First-principles data

## ScZr2Ni9 in P4/mmm
r²SCAN results
conventional cell volume: 151.8 Å³
number of atoms in the cell: 12

## Y₂ZrAs₃ in I4/mmm
GGA-PBEsol results
conventional cell volume: 266.6 Å³
number of atoms in the cell: 12
volume per atom: 22.21 Å³

## Na₂HgCl₂Br₂ in C2
r²SCAN results
conventional cell volume: 400.6 Å³
number of atoms in the cell: 14

## Ru in Fm-3m
SevenNet-l3i5 (machine-learned potential) results
conventional cell volume (4 atoms): 55.92 Å³

## IrIn3 in Pnma
PET-MAD-S 1.6 (machine-learned potential) results
conventional cell volume (Z = 4): 334.6 Å³

## PbB₄O₇ in Pmn2₁
RPBE results
conventional cell volume (Z = 2): 217.9 Å³

## KLaTeO₅ in Pnma
r²SCAN results
conventional cell volume (32 atoms): 561.3 Å³

## NbVS2 in Pnnm
r²SCAN results
conventional cell volume (Z = 2): 122.6 Å³